DFT results

formula, space group, system, theory, remark, result
Sr-Ag compound Sr₈Ag, I4/mmm, -, r²SCAN, -, ε1 at 633 nm -8.2; imaginary part of the relative permittivity at 633 nm 5.2
BiInSnBr6, P-31c, -, r²SCAN+rVV10, -, unsigned quadrupole coupling constant (QCC) of In 7.76 MHz; highest nuclear quadrupole resonance frequency of indium 1.29 MHz; zz component of the Sn electric-field-gradient tensor in its principal axis system 0.78 ×10²¹ V/m²; asymmetry parameter η of the Sn EFG tensor 0.00; zz component of the Br electric-field-gradient tensor in its principal axis system -19.7 ×10²¹ V/m²; asymmetry parameter η of the Br EFG tensor 0.74
KGeH₂, P1, -, r²SCAN, -, E_above_hull 13 meV per atom; cohesive energy (E_coh) 2.54 eV per atom; volumetric mass density 2.40 g cm⁻³
Ga₅P₄Sb, R3m, -, r²SCAN, doubtful: the gap is so narrow that the bands may be inverted, orientationally averaged effective hole mass (harmonic average) 0.202 m_0
Pt-Pd-Ni compound PtPdNi₄, F4̄3m, -, PBEsol+SOC, doubtful, total magnetic moment per atom 0.48 Bohr magnetons per atom
strontium calcium titanium oxide Sr₃CaTi₄O₁₂, C2, -, GW (G0W0 from r²SCAN), -, quasiparticle weight at the valence band maximum 0.74; Z(CBM) 0.75; computed band-gap energy (incl. SOC) 3.90 eV
CuSbS3, P21/c, -, r²SCAN, -, ε_elec from r2SCAN 10.04
Rh-Pt-Zn compound Rh₄Pt₅Zn, P4/mmm, "(101) surface, 10.8 Å thick film", WC, -, vacuum work function 4.67 eV
palladium gold antimonide Pd₇AuSb₂, I4/mmm, -, r²SCAN, -, electron occupation of the 5p subshell per antimony atom 3.2; DOS-weighted average of E − EF over occupied Sb 5p states -4.36 eV
CaZnSiTe4, I-4, -, BLYP+U, -, average ε∞ 6.850; static refractive index n(0) averaged over directions 2.617
Y₂NS, R3̄m, "(0001) surface, top layer a half-occupied layer of S, then Y", r²SCAN, -, "shift of the outer S atoms toward the vacuum, relative to the slab midplane -0.12 Å"
Au3GeP7, P21/m, holes, r²SCAN + spin-orbit coupling, "The undoped crystal's own electrons and holes change the coefficient by 10 μV/K or more up to 10²⁰ per cm³ at 300 K, up to 10²¹ at 600 K and up to 10²¹ at 900 K, and the second set's often at heavier doping and lower temperature too. Those values hang on the overlap, and on giving electrons and holes the same relaxation time. r2SCAN can close a real gap. HSE06 gives these bands no gap", "Seebeck coefficient (1e+18 cm⁻³ doping, 300 K) 11 μV K⁻¹; Seebeck coefficient (1e+19 cm⁻³ doping, 300 K) 11 μV K⁻¹; Seebeck coefficient (1e+20 cm⁻³ doping, 300 K) 17 μV K⁻¹; Seebeck coefficient (1e+21 cm⁻³ doping, 300 K) 25 μV K⁻¹"
Mg₅SSeTe₃, R3m, +2.4% uniaxial strain parallel to [11̄00], MACE-MPA-0+D3(BJ) (machine-learned potential), -, average volume per atom 29.6 Å3/atom
β-gallium sesquioxide, C2/m, holes, HSE06 + spin-orbit coupling, -, "Seebeck coefficient (1e+18 cm⁻³ doping, 600 K) 813 μV K⁻¹; Seebeck coefficient (1e+19 cm⁻³ doping, 600 K) 615 μV K⁻¹; Seebeck coefficient (1e+20 cm⁻³ doping, 600 K) 416 μV K⁻¹; Seebeck coefficient (1e+21 cm⁻³ doping, 600 K) 219 μV K⁻¹"
Cd₂Zn₄S₃Se₃, P3m1, (101̄0) plane strained biaxially by +0.5%, PET-OMAD-S (machine-learned potential), without LO-TO splitting, highest phonon wavenumber at q = 0 (without LO–TO splitting) 318 1/cm
Ba-Rh-Pd-Ag compound Ba₈RhPd₂Ag, P2/m, -, r²SCAN, -, elastic stiffness C11 26.3 GPa; elastic stiffness C12 11.5 GPa; elastic stiffness C13 14.2 GPa; elastic stiffness C22 29.0 GPa; elastic stiffness C23 15.4 GPa; elastic stiffness C33 30.4 GPa
yaroshevskite (Cu₉V₄O₁₈Cl₂), -, -, r²SCAN, -, total magnetic moment per atom 0.09 Bohr magnetons per atom
rubidium technetium fluoride Rb₃TcF₈, P6₃mc, -, r²SCAN, -, zz component of the Rb electric-field-gradient tensor in its principal axis system -2.52 ×10²¹ V/m²; asymmetry parameter η of the Rb EFG tensor 0.17; unsigned quadrupole coupling constant (QCC) of Rb 8.14 MHz; highest nuclear quadrupole resonance frequency of rubidium 4.09 MHz; zz component of the Tc electric-field-gradient tensor in its principal axis system 8.82 ×10²¹ V/m²; asymmetry parameter η of the Tc EFG tensor 0.00
Sr-Zn-Al compound SrZnAl, Cmce, -, r²SCAN, -, unsigned quadrupole coupling constant (QCC) of Zn 26.6 MHz; highest nuclear quadrupole resonance frequency of zinc 7.95 MHz; zz component of the Al electric-field-gradient tensor in its principal axis system 2.59 ×10²¹ V/m²; asymmetry parameter η of the Al EFG tensor 0.07; unsigned quadrupole coupling constant (QCC) of Al 9.18 MHz; highest nuclear quadrupole resonance frequency of aluminum 2.75 MHz
Eu₂(C₂O₄)(HPO₃)₂·4H₂O, P1̄, -, r²SCAN shifted to the HSE06 gap, -, refractive index extrapolated to infinite wavelength 1.60; electronic contribution to the dielectric constant 2.57; refractive index n (λ = 589 nm) 1.64; optical anisotropy Δn in the long-wavelength limit 0.105; birefringence at 589 nm 0.119; constringence 21
Sr-Ru-Rh-Ga compound SrRuRh₂Ga₄, R3̄m, -, r²SCAN, -, "abs. cross section per particle volume (small sphere in water, 400–700 nm) 17 μm²/μm³; abs. cross section per particle volume (small sphere in water, 700–1350 nm) 5.1 μm²/μm³"
cobalt aluminum telluride Co₅Al₂Te₃, P4/nmm, -, r²SCAN+rVV10, -, enthalpy of formation -0.16 eV per atom
CoB, Pnma, -1.6% biaxial strain in the (001) plane, HSE06, -, lowest optical phonon frequency at Γ (imaginary shown as negative) 206.5 1/cm
rubidium calcium bismuth iodide RbCaBiI₆, P312, -, r²SCAN+rVV10, -, E_above_hull 35 meV per atom; cohesive energy (E_coh) 2.79 eV per atom; volumetric mass density 4.32 g cm⁻³; ΔEf with SOC -1.157 eV per atom
magnesium cadmium bromide MgCd₂Br₆, C2/m, -, r²SCAN+rVV10, -, hole density-of-states effective mass 4.9 m_0; effective density of states in the valence band at 300 K 2.7e+20 per cm³; E(VB) − E(VB−1) 0.00 eV
Sr-Au compound Sr₃Au₁₁, Immm, -, r²SCAN, -, "abs. cross section per particle volume (small sphere in water, 400–700 nm) 28 μm²/μm³; abs. cross section per particle volume (small sphere in water, 700–1350 nm) 4.2 μm²/μm³"
Sb₂O₂Se, I4/mmm, -, HSE06, -, enthalpy of formation -0.76 eV per atom
Sr-Au-Zn compound Sr₂Au₆Zn₃, R3̄c, "neutral O interstitial defect (Oᵢ), 44 atoms per supercell", r²SCAN, -, maximum displacement of a host atom from its unrelaxed position 0.239 Å
Mg2In3Ga, Pmm2, -, r²SCAN, -, bare Drude plasma energy 8.31 eV; smallest principal Drude plasma energy ħω_p 7.49 eV; lowest plasmon energy 11.61 eV; Q_LSP (−ε′/ε″) at 633 nm 1.9; αs (opaque sample) 13 %; visible light transmission (VLT) through a 10 nm film 19 %
CaFe2O4-type SrY₂O₄(001)/tetragonal MnF₂(100) interface, -, -, r²SCAN+rVV10, -, interfacial work of separation 1.06 J m-2; smallest cross-interface atomic separation 2.04 Å; interface dipole -1.03 eV
Ni-Pt-Ag compound Ni₂Pt₉Ag, P4/mmm, -, r²SCAN, -, computed energy band gap 0.00 eV
PdPt5Zn6, P2/m, -, r²SCAN, -, energy width ΔE of the hyperbolic window 0.00 eV; absorptive part ε2 of the interband dielectric function averaged from 800 to 2500 nm 15